| compound | space group | case | method | remark | result |
|---|---|---|---|---|---|
| Na2Mn(SO4)2·4H2O | P21/c | - | r2SCAN+U | - | elastic modulus c44 19.7 GPa; elastic modulus c55 19.7 GPa; elastic modulus c66 26.1 GPa; elastic modulus c15 -0.1 GPa; elastic modulus c25 0.7 GPa; elastic modulus c35 2.2 GPa |
| TiV3C4 | I4/mmm | - | r2SCAN meta-GGA | - | magnetic moment per atom 0.00 μB per atom |
| NiPd5Zn4 | P4/mmm | - | r2SCAN meta-GGA | - | resistivity–mean free path product along the worst axis 15.4 ×10⁻¹⁶ Ω m² |
| bixbyite-type ferric oxide | - | - | r2SCAN+U | - | rms atomic displacement of iron per Cartesian direction at 298 K 0.064 Å; rms atomic displacement of oxygen per Cartesian direction at 298 K 0.071 Å |
| TaNb2Ir3 | P4/mmm | - | r2SCAN meta-GGA | - | electron occupation of the 5d subshell per tantalum atom 3.9; barycentre of the filled part of the Ta 5d band referenced to the Fermi energy -3.05 eV; electron occupation of the 4d subshell per niobium atom 4.2; barycentre of the filled part of the Nb 4d band referenced to the Fermi energy -2.68 eV; electron occupation of the 5d subshell per iridium atom 7.9; barycentre of the filled part of the Ir 5d band referenced to the Fermi energy -3.29 eV |
| Ag2AsSe3 | Imm2 | (010) surface, 18.0 Å film | DFT (PBEsol) | - | γ_surf 0.25 J/m^2 |
| Bi4Cu3V2O14 | P-1 | - | HSE06 hybrid DFT | - | calculated smallest direct gap 3.63 eV; calculated fundamental gap including spin–orbit effects 3.52 eV |
| sinoite (disilicon dinitride oxide) | - | F–vacancy defect pair (FO–VN) | HSE06 hybrid DFT | F_O–v_N(0) can rearrange into a lower defect; F_O–v_N can rearrange into a lower defect; the host may rearrange around F_O(0); v_N(0) can rearrange into a lower defect; v_N can rearrange into a lower defect | binding energy (neutral pair from neutral constituents, positive if bound) 2.72 eV |
| ZnMoN2 | P63/mmc | under biaxial strain of -0.75% in the (10-10) plane | HSE12s | - | calculated Eg 0.98 eV |
| monoclinic TiS3(001) deposited on trirutile-type Bi2MgO6(110) | - | - | r2SCAN+rVV10 | - | interfacial work of separation 0.862 J/m^2; smallest cross-interface atomic separation 1.57 Å; interfacial dipole -2.06 eV |
| SrCa2Cu6 | P6/mmm | - | r2SCAN meta-GGA | - | bare conduction-electron plasma energy Ep 5.55 eV; unscreened plasma energy (minimum over polarisation directions) 4.67 eV; lowest volume plasmon energy Ep 7.32 eV; plasmonic quality factor −ε1/ε2 at 633 nm 0.60; αs (opaque sample) 36 %; luminous transmittance T_lum for a 10 nm thin film 39 % |
| HfTiVN3 | P3m1 | under biaxial strain of +0.8% in the (0001) plane | r2SCAN+SOC | - | density of states within about 0.2 eV of the Fermi energy 0.503 states/eV per atom; E_strained − E_unstrained 1.725 meV atom⁻¹; average in-plane stress (σxx + σyy)/2 (tensile > 0) 3.443 GPa |
| Fe4Pt3Pd | P4/mmm | neutral Pd-on-Fe antisite, 32-atom cell | r2SCAN meta-GGA | - | average nearest-neighbor outward relaxation at the defect site 0.021 Å; largest displacement of a host atom 0.043 Å |
| Ba3Co(CN)3(0001) surface | P63/m | terminated by Ba3Co(CN)3 over Ba3Co(CN)3, from the bulk band edges | HSE06 hybrid DFT | - | surface electron affinity χ 1.09 eV |
| FrCs3H4O4 | P1 | P1-type order, 40% pairs of dissimilar atoms | PBEsol0 | - | calculated Eg 5.56 eV |
| Mn5FeGe3 | P63/mcm | - | r2SCAN meta-GGA | the magnetic order is undecided | largest atom-resolved magnetic moment 3.51 μ_B; μ_0M_s 0.00 T; magnitude of the spin polarization at the Fermi level 0.00 %; energy of the lowest non-ferromagnetic order relative to the ferromagnetic state -8 meV per magnetic atom |